Simulation summary

When MAX-phase GaMo2C is calculated with DFT (r2SCAN), the softest optical mode frequency at q = 0 (negative if unstable) is 80.73 cm^-1.

We ran r²SCAN+rVV10 on Ba4Zr3Ti(BO3)8 in R-3c and found that its ΔEf is -3.2 eV/atom.